DFT results

We ran r²SCAN on Ca2Pb2SbPAs2 (P1) and found that its volume of the unit cell is 502.0 Å³ and its number of formula units Z is 2.
When HfRuPtSi2 (I-4m2) is calculated with PBEsol, the volume of the unit cell is 152.3 Å³ and the number of formula units Z is 2.
When ThSi2 (P6/mmm) is calculated with r²SCAN, the volume of the unit cell is 61.26 Å³ and the number of atoms in the cell is 3.
We ran PBE on BaMgSi (P4/nmm) and found that its volume of the unit cell is 170.4 Å³, its number of formula units Z is 2 and its volume per atom is 28.40 Å³.
We ran HSE06 on NiFeVO4 (Imma) and found that its volume of the unit cell is 289.8 Å³ and its number of atoms in the cell is 28.
When InGa2BSb4 (R3m) is calculated with PBEsol, the volume of the unit cell (hexagonal axes) is 654.3 Å³ and the number of atoms in the cell is 24.
We ran PBEsol on SrCaAg (P-1) and found that its volume of the unit cell (6 atoms) is 201.8 Å³.
When GdCu3Mn4O12 (Im-3) is calculated with r²SCAN, the volume of the unit cell (Z = 2) is 380.4 Å³.
We ran rVV10 on C14H4S12 (P-1) and found that its volume of the unit cell is 454.8 Å³ and its number of atoms in the cell is 30.
We ran PBEsol on Ta2Pd4Ag3 (C2/m) and found that its volume of the unit cell is 279.7 Å³, its number of atoms in the cell is 18 and its volume per atom is 15.54 Å³.
We ran PBEsol on CaAg2S2 (P-3m1) and found that its volume of the unit cell is 99.08 Å³ and its number of formula units Z is 1.
When Ti3Re2Pt (P4/mmm) is calculated with r²SCAN, the volume of the unit cell (Z = 1) is 91.08 Å³ and the volume per atom is 15.18 Å³.
We ran optB86b-vdW on Cs2SO4 (Pnma) and found that its volume of the unit cell is 556.6 Å³ and its number of atoms in the cell is 28.
We ran r²SCAN on AuF (I4_1/amd) and found that its volume of the unit cell (16 atoms) is 309.4 Å³.
We ran r²SCAN on Mg3ZnO4 (Cm) and found that its volume of the unit cell is 188.8 Å³, its number of atoms in the cell is 16 and its volume per atom is 11.80 Å³.
When ZrSe (Cmcm) is calculated with mBEEF, the volume of the unit cell (8 atoms) is 157.5 Å³.
We ran r²SCAN on Lu6Nb6C11 (C2/m) and found that its volume of the unit cell is 605.8 Å³ and its number of atoms in the cell is 46.
We ran r²SCAN on wurtzite-derived Mg2PN3 and found that its volume of the unit cell (24 atoms) is 258.7 Å³.
When Zn2TiON2 (Cmc2_1) is calculated with r²SCAN, the volume of the unit cell (24 atoms) is 290.6 Å³.
We ran r²SCAN+rVV10 on cinnabar (HgS) (P3221) and found that its volume of the unit cell is 142.9 Å³ and its number of atoms in the cell is 6.
We ran r²SCAN on Pd8Pt11Zn5 (P4/mmm) and found that its volume of the unit cell is 353.5 Å³ and its number of formula units Z is 1.
When MgGaAlO4 (Imma) is calculated with vdW-DF-cx, the volume of the unit cell (28 atoms) is 287.2 Å³ and the volume per atom is 10.26 Å³.
When hcp Au is calculated with r²SCAN, the volume of the unit cell (2 atoms) is 35.20 Å³ and the volume per atom is 17.60 Å³.
We ran PET-OMAD-S+D3(BJ) (machine-learned potential) on Xe (Fm-3m) and found that its volume of the unit cell (4 atoms) is 220.4 Å³.
When V2WB6 (P6/mmm) is calculated with PBEsol, the volume of the unit cell is 72.62 Å³, the number of formula units Z is 1 and the volume per atom is 8.069 Å³.
When GeO2 (I4_1/amd) is calculated with rigid-ion Morse (force field), the volume of the unit cell is 122.3 Å³ and the number of formula units Z is 4.
When YbRuIn2 (Cmcm) is calculated with PBEsol, the volume of the unit cell is 334.6 Å³ and the number of formula units Z is 4.
When CuZr2NbSe6 (R-3) is calculated with r²SCAN+rVV10, the volume of the unit cell (hexagonal axes, Z = 3) is 651.0 Å³.
We ran r²SCAN on Au3BiO6 (Cmmm) and found that its volume of the unit cell (Z = 2) is 277.8 Å³.
When BaCuSnGe2 (I4mm) is calculated with BEEF-vdW, the volume of the unit cell (Z = 2) is 243.4 Å³ and the volume per atom is 24.34 Å³.
We ran optB88-vdW on skutterudite CeRu4P12 and found that its volume of the unit cell is 535.8 Å³ and its number of formula units Z is 2.
We ran r²SCAN+rVV10 on Sc5Sb3 (P6_3/mcm) and found that its volume of the unit cell is 362.1 Å³ and its number of formula units Z is 2.